Simulation summary

compound	symmetry	theory	cell volume (20 atoms) [Å³]
monoclinic K₂CdCoF₆	C2	PBE+U	319.0